| Formula | Symmetry | Theory | Remark | Result |
|---|---|---|---|---|
| Pt | Fm-3m | PW91 | - | volume of the unit cell (4 atoms) 62.72 Å³ |
| RuCrO5 | P4/n, tetragonal | r2SCAN+rVV10 | - | unit-cell volume (Z = 2) 156.7 Å³ |
| columbite Nb2NiO6 | - | RPBE | - | unit cell volume (36 atoms) 423.0 Å³; volume per atom 11.75 Å³ |
| Sc3Ga | P63/mmc | rMS-RPBEl | - | cell volume V (Z = 2) 173.3 Å³; volume per atom 21.66 Å³ |
| Th2K2P3F | R-3m, rhombohedral | r²SCAN | - | volume of the unit cell (hexagonal axes) 637.7 Å³; number of atoms in the cell 24 |
| ordered HgSe0.75Te0.25 | P3m1, trigonal | GGA-PBEsol | doubtful | unit cell volume (8 atoms) 243.4 Å³ |
| Ru3Nb2Hf | P4/mmm, tetragonal | HSEsol | - | unit cell volume 93.82 Å³; number of atoms in the cell 6 |
| C18H8N4O2 | C2/m, monoclinic | r2SCAN+D3(BJ) | - | conventional cell volume (64 atoms) 612.1 Å³; volume per atom 9.564 Å³ |
| A15 Cr3Ge | - | GGA-PBEsol | - | unit-cell volume 92.88 Å³; number of atoms in the cell 8 |
| Bi4GeS7 | P-3m1, trigonal | HSE06+D3 | - | unit-cell volume 285.2 Å³; number of formula units Z 1 |
| Sm3O4I | Cmcm, orthorhombic | GGA-PBE | - | volume of the conventional unit cell 627.8 Å³; number of atoms in the cell 32 |
| CsZnAlAs2 | I-4m2 | r2SCAN+rVV10 | - | volume of the conventional unit cell (Z = 2) 255.7 Å³; volume per atom 25.57 Å³ |
| AlZn2Cu | Pmmn, orthorhombic | optB86b-vdW | - | volume of the conventional unit cell 112.9 Å³; number of formula units Z 2; volume per atom 14.12 Å³ |
| TaNb3Ru12 | Im-3m | PET-MAD-S 1.6 (machine-learned potential) | - | unit-cell volume 465.5 Å³; number of atoms in the cell 32 |
| NaMgAlF6 | Imma | r²SCAN | - | unit cell volume (Z = 4) 489.2 Å³ |
| Hg2SSe | I-42d | vdW-DF2 | - | volume of the unit cell 511.1 Å³; number of atoms in the cell 16 |